Simulation summary

DFT-r2SCAN predicts that the 193Ir Mössbauer parameters of Sr3IrGa3 (space group C2/m) has an Ir Mössbauer shift δ (w.r.t. Ir metal) of 0.89 mm/s.
DFT-r2SCAN predicts that a Sr2Ru3O8(110) slab (space group C2/m) (16.2 Å thick film) has a surface ionization energy of 3.76 eV.
DFT (LDA) predicts that Nb2Re2S7Te (space group Pm) has a calculated electronic band gap of 0.48 eV.
DFT-r2SCAN gives Ag2Zn7Ga2 (space group C2/m) a spectral extent of optical hyperbolicity of 0.00 eV and a mean imaginary part of the interband dielectric function from 800 to 2500 nm of 61.